Computed values

Task: estimate the DFT-r2SCAN result for amorphous SiO2/largely crystalline HfO2 with an oxide layer of 75% P and 25% Al (remark: a learned potential made the glass).
Answer: ΔVt -0.291 V, added thickness 3.415 angstrom and energy per cation relative to the crystalline oxide -0.634 eV